{"compound": "Cs2Mn4SnAs2", "space_group": "I4/mmm", "method": "r2SCAN+rVV10", "unit cell volume (Z = 2) [Å³]": 467.8}
{"compound": "intermetallic Sr2CaLaNi8", "space_group": "R3m", "method": "DFT-PBEsol", "conventional cell volume (hexagonal axes) [Å³]": 563.8, "number of formula units Z": 3}
{"compound": "yttrium mercury fluoride (Y4Hg3F18)", "space_group": "I-43m", "method": "DFT (r2SCAN)", "unit cell volume (50 atoms) [Å³]": 621.0}
{"compound": "intermetallic Ta2W4Nb", "space_group": "R-3m", "method": "optPBE-vdW", "unit cell volume (hexagonal axes) [Å³]": 356.4, "number of atoms in the cell": 21}
{"compound": "calcium tin oxide (Ca2SnO4)", "space_group": "Pbam", "method": "CHGNet 0.3.0+D3(BJ) (machine-learned potential)", "conventional cell volume (14 atoms) [Å³]": 184.1, "volume per atom [Å³]": 13.15}
{"compound": "thorium ruthenium phosphide (ThRuP)", "space_group": "I4_1md", "method": "DFT (r2SCAN)", "cell volume (12 atoms) [Å³]": 237.8, "volume per atom [Å³]": 19.82}
{"compound": "hafnium zirconium titanium silicide (HfZrTi2Si4)", "space_group": "Pmmm", "method": "PET-OMAD-S (machine-learned potential)", "unit cell volume [Å³]": 125.7, "number of formula units Z": 1}
{"compound": "YB3O6", "space_group": "P-1", "method": "r2SCAN+rVV10", "unit cell volume (Z = 2) [Å³]": 189.6}
{"compound": "zinc vanadium oxide (ZnVO3)", "space_group": "Cmcm", "method": "PET-OMat-S (machine-learned potential)", "unit cell volume [Å³]": 292.5, "number of atoms in the cell": 20}
{"compound": "B1 HfC", "method": "WC", "volume of the unit cell [Å³]": 98.25, "number of formula units Z": 4}
{"compound": "zincblende BeSe", "method": "AFQMC", "unit cell volume [Å³]": 135.3, "number of formula units Z": 4, "volume per atom [Å³]": 16.91}
{"compound": "niobium cobalt silicide (Nb2CoSi2)", "space_group": "C2/m", "method": "DFT (r2SCAN)", "unit cell volume [Å³]": 281.9, "number of atoms in the cell": 20}